Ca1 Cd1 Mg1 [Imma] / r2SCAN meta-GGA / conventional cell volume (Z = 4) 314.0 Å³ / volume per atom 26.17 Å³
Co6 Mo1 Nb1 [P4/mmm] / DFT (PBEsol) / unit cell volume (Z = 1) 90.32 Å³ / volume per atom 11.29 Å³
Br6 Cu2 K2 Na1 [C2/m] / r2SCAN+rVV10 / unit cell volume (Z = 2) 664.0 Å³
Li1 O3 Ru1 [R3c] / DFT (PBEsol) / unit cell volume (hexagonal axes, 30 atoms) 283.4 Å³
BAl3P3Sb [Pmm2] / DFT (PBEsol) / unit cell volume (8 atoms) 158.4 Å³
Ca1 Ir1 La2 [R3m] / HSE06 hybrid DFT / volume of the conventional unit cell (hexagonal axes, 12 atoms) 460.4 Å³
Hg2Cd3O5 [R3m] / PET-MAD-S 1.6 (machine-learned potential) / unit-cell volume (hexagonal axes, 30 atoms) 503.8 Å³
Ba1 C3 Mg2 Y2 [P-1] / r2SCAN meta-GGA / unit cell volume (80 atoms) 1879 Å³
B2 V4 Zr1 [Cmmm] / r2SCAN meta-GGA / unit cell volume (Z = 2) 170.1 Å³
orthorhombic aluminium tungstate / vdW-DF2 / conventional cell volume (Z = 4) 1110 Å³
Ag2 Co2 Se1 Te5 [Pmmn] / r2SCAN meta-GGA / unit cell volume (20 atoms) 485.6 Å³
Mg1 Po4 Zn3 [P-43m] / r2SCAN+SOC / unit-cell volume 267.0 Å³ / number of formula units Z 1
Ba3SrSb2O9 [P-1] / r2SCAN meta-GGA / unit cell volume 492.0 Å³ / number of atoms in the cell 30
B2 La2 Ni1 Pd1 Rh4 [I4/mmm] / DFT (PBEsol) / cell volume V (Z = 2) 298.4 Å³
Mg2 Ni1 Zn1 [Imm2] / r2SCAN meta-GGA / unit-cell volume (Z = 2) 124.5 Å³
Sc2PdAg [Fm-3m] / r2SCAN meta-GGA / unit-cell volume (16 atoms) 302.6 Å³
Pt1 Sn2 [Pnnm] / r2SCAN+D3(BJ)+SOC / cell volume 137.0 Å³ / number of formula units Z 2
SrAl2O4 [P21] / MACE-MPA-0 (machine-learned potential) / unit-cell volume (28 atoms) 399.1 Å³ / volume per atom 14.25 Å³
Ga2 In2 P3 Sb1 [Cmm2] / PET-OMAD-S (machine-learned potential) / unit cell volume 394.7 Å³ / number of atoms in the cell 16
tetragonal Mo2B [I4/mcm] / DFT (PBE) / cell volume V 146.9 Å³ / number of atoms in the cell 12 / volume per atom 12.24 Å³
Al4 Ni1 Zn1 [I4/mcm] / r2SCAN meta-GGA / cell volume 361.0 Å³ / number of formula units Z 4
ordered InP<sub>0.5</sub>Sb<sub>0.5</sub> [P3m1] / PBE+D3(BJ) / unit cell volume 119.7 Å³ / number of atoms in the cell 4
Al1 Ce1 Si2 [P-3m1] / r2SCAN meta-GGA / unit cell volume (8 atoms) 166.7 Å³
ordered HgS<sub>0.5</sub>Se<sub>0.5</sub> [Pmn2<sub>1</sub>] / PET-OMat-S+D3(BJ) (machine-learned potential) / volume of the conventional unit cell (8 atoms) 221.7 Å³
molybdenum monoarsenide (MoAs) [P6<sub>3</sub>/mmc] / r2SCAN meta-GGA / unit cell volume (Z = 2) 64.82 Å³
Ir2 Ni1 Pt1 [P3m1] / PET-OMat-S (machine-learned potential) / conventional cell volume 56.25 Å³ / number of atoms in the cell 4 / volume per atom 14.06 Å³
Ag8 F48 Mn7 Po1 [P1] / r2SCAN meta-GGA / volume of the conventional unit cell 837.8 Å³ / number of formula units Z 1 / volume per atom 13.09 Å³
Hg2 Mg1 Se1 Te2 [P3m1] / HSE06 hybrid DFT / cell volume V (6 atoms) 196.8 Å³ / volume per atom 32.81 Å³
Ac3 Eu1 O4 Se2 [P3m1] / r2SCAN meta-GGA / volume of the unit cell (10 atoms) 220.7 Å³ / volume per atom 22.07 Å³
La2 Pt2 Zn1 [Immm] / SevenNet-0 (machine-learned potential) (remark: doubtful: it relaxed to a cell whose proportions differ from the given one's by over 8%) / conventional cell volume 233.5 Å³ / number of atoms in the cell 10
Bi2 Ge1 Se2 Te2 [I-4m2] / PET-OMat-S (machine-learned potential) / volume of the conventional unit cell 442.6 Å³ / number of formula units Z 2
NaTaTe2 [P63/mmc] / r2SCAN+rVV10 / volume of the unit cell (8 atoms) 198.4 Å³